Bi24RhSb7S48 (P1); r²SCAN+rVV10; shear modulus 9 GPa; Young's modulus 25 GPa